First-principles data

In the lab, unstrained MgSiO3 (enstatite, Pbca) shows a band gap of 8.8 eV (300 K, normal-incidence specular reflectance). Within HSE, MgSiO3 post-perovskite (+2.25% shear, axes [010] and [100]) is found to have a calculated lowest direct bandgap of 7.095 eV, a ΔE vs. the undeformed cell of 0.925 meV/atom and a tangential stress of 1.624 GPa.

Within r²SCAN, Rh2RuLa4 [C2/m, no. 12] is found to have a bulk modulus of 61 GPa.

Within r²SCAN, α-AgF2 [Pbca] is found to have a square root of the per-axis mean-square displacement (MSD) of Ag at 0 K of 0.041 Å and a square root of the per-axis mean-square displacement (MSD) of F at 0 K of 0.070 Å.

Within r2SCAN+rVV10, a-Si–Al–O–N (32.1 at.% Si, 9 at.% Al, 21.2 at.% O and 37.7 at.% N) (remark: a learned potential made the glass) is found to have a specific heat capacity in the harmonic approximation at 500 K of 0.969 J g⁻¹ K⁻¹ and a specific heat capacity in the harmonic approximation at 600 K of 1.04 J g⁻¹ K⁻¹.

Within vdW-DF2, ordered Cd0.25Hg0.25Zn0.5Se [P-42m, no. 111] is found to have a calculated energy gap of 0.00 eV.

Ti2GeN [P6_3/mmc, no. 194] was studied in HSE, where its calculated energy gap equals 0.00 eV.

Within r²SCAN, the (11-20) facet of CaMg2S3O12 [P6_3/m, no. 176] (terminated by 2 O, with 2 O, S and 2 S beneath, from the bulk band edges) is found to have a valence band maximum below the vacuum level of 9.55 eV.

The (40-1) facet of CaSrN [C2/m, no. 12] was studied in r2SCAN+rVV10, where its work function φ equals 2.66 eV.